Computed values

Task: estimate the r2SCAN + SOC result for holes in rhombohedral Rb5InPb8 in R-3m (remark: The undoped crystal's own electrons and holes change the coefficient by 10 μV/K or more up to 10¹⁹ per cm³ at 600 K and up to 10²⁰ at 900 K, and the second set's often at heavier doping and lower temperature too. Those values hang on the gap, and on giving electrons and holes the same relaxation time. r2SCAN usually makes a gap too narrow. HSE06 gives these bands a gap of 0.50 eV).
Answer: S at carrier concentration 1e+19 cm⁻³ and T = 900 K 75 μV K⁻¹, S at carrier concentration 1e+20 cm⁻³ and T = 900 K 242 μV K⁻¹ and S at carrier concentration 1e+21 cm⁻³ and T = 900 K 83 μV K⁻¹